Formula; Space group; Theory; Remark; Energy relative to the R3m ordering [meV per atom]
Ag3NbSeTe3; Ima2; DFT-LDA; doubtful: it includes the strain energy of another functional's geometry; 2.372